Calculated properties

With r2SCAN, quasi-harmonic to first order, at constant pressure, with the electrons' part, if any, we obtain for HfZrRh$_{2}$ (Cmcm, #63) a C$_{P}$ (r²SCAN, T = 300 K) of 98.4 J/(mol K).
Calculations on Ca$_{3}$Ni$_{2}$Sn$_{3}$ (C2/m, #12) with DFT (r2SCAN) yield an energy above hull (E$_{hull}$) of 38 meV/atom, a cohesive energy per atom of 3.69 eV atom⁻¹, a density of states at the Fermi level of 0.56 per eV per atom, a bare electronic specific heat coefficient γ of 10.48 mJ/(mol K²), a crystal density of 5.23 g cm⁻³ and a ΔH$_{f}$ (incl. SOC) of -0.527 eV atom⁻¹.
Calculations on Sr$_{2}$NiPd$_{4}$As$_{3}$ (P$\bar{4}$m2, #115) with DFT (r2SCAN) yield an energy above hull (E$_{hull}$) of 100 meV/atom, a cohesive energy per atom of 4.03 eV atom⁻¹, a density of states at the Fermi level of 0.56 per eV per atom, a bare electronic specific heat coefficient γ of 13.1 mJ/(mol K²) and a crystal density of 7.60 g cm⁻³.
With DFT (r2SCAN), we obtain for Cu$_{3}$Sn (Cmcm, #63) an energy above hull (E$_{hull}$) of 30 meV/atom, a cohesive energy per atom of 3.71 eV atom⁻¹, a density of states at the Fermi level of 0.23 per eV per atom, a bare electronic specific heat coefficient γ of 2.16 mJ/(mol K²), a crystal density of 9.15 g cm⁻³ and a ΔH$_{f}$ (incl. SOC) of 0.032 eV atom⁻¹. Measurements on Cu3Sn (orthorhombic Cu3Ti type, Pmmn) find a density of 8.9 g/cm³ and a formation enthalpy of -32.8 kJ/mol, or -0.085 eV/atom.